First-principles data

According to DFT (PBE), full-Heusler TiFe2Sn has a unit cell volume of 220.0 Å³ and a number of formula units Z of 4.
According to r2SCAN meta-GGA, Co7 Si1 (space group Fmm2, orthorhombic) has a unit cell volume (32 atoms) of 340.2 Å³.
According to r2SCAN meta-GGA, Ru3 Ti2 Zr1 (space group Cmmm, orthorhombic) has a unit cell volume of 184.9 Å³ and a number of atoms in the cell of 12.
At the DFT (PBE) level, Ba2 O6 Ru1 Ti1 (space group P4/mmm, tetragonal) shows a volume of the unit cell of 130.8 Å³, a number of atoms in the cell of 10 and a volume per atom of 13.08 Å³.